We ran r²SCAN+rVV10 on C6H8Cl2N4S2 [P21/c] and found that its mean electron mass is 3.90 m_e.
When Ti4NSe5 [C2/m, no. 12] is calculated with r²SCAN, the mean Bader basin volume (Ti) is 9.6 Å³, the mean Bader basin volume (N) is 13.4 Å³ and the mean Bader basin volume (Se) is 26.3 Å³.
When a neutral Zr vacancy in Zr3ZnN [Cmcm] (site 8f at 0 0.37 0.05, Zr-rich) is calculated with r²SCAN, the unrelaxed formation energy is 3.85 eV and the change of net moment is 0.0 μB.
We ran r²SCAN on O3-NaScO2 and found that its strongest infrared line is 304 cm-1, its strongest infrared line's intensity is 2441 km/mol, its total infrared intensity is 2970 km/mol and its highest polar longitudinal frequency is 659 cm-1.
We ran r²SCAN with HSE06 band edges on a Ca(Ge) center in CaGeO3 perovskite [Pnma, no. 62] (under the most favorable growth conditions for the defect) (remark: further charges may be stable) and found that its formation energy with Fermi level in mid gap is 3.88 eV.
We ran r²SCAN with HSE06 band edges on a K(Ba) center in BaSi(PO4)2 [C2/m, no. 12] (under the most favorable growth conditions for the defect) (remark: further charges may be stable) and found that its formation energy with Fermi level at valence band top (charge 0) is 1.31 eV and its formation energy with Fermi level at valence band top (charge -1) is 2.52 eV.
When ScInSnI6 [P312, no. 149] is calculated with r²SCAN with spin–orbit coupling, the valence spin splitting is 190 meV, the valence spin splitting coefficient α is 0.61 eV Å and the conduction spin splitting is 33 meV.
We ran r²SCAN on Sr2RhHfO6 [C2/m, no. 12] and found that its resistivity times mean free path along worst axis is 33.1 ×10⁻¹⁶ Ω m² and its spin polarisation of current is -100 %.